DFT results

Within r2SCAN, tetragonal Sr₂Rh₄GeSb₃ in P4̄m2 is found to have a K_0 of 99 GPa.
rhombohedral ordered Hg₀.₅Cd₀.₅Se in R3m was studied in r2SCAN+rVV10, where its averaged Hg self-IFC equals 67 N/m, its averaged Cd self-IFC equals 87 N/m and its averaged Se self-IFC equals 113 N/m.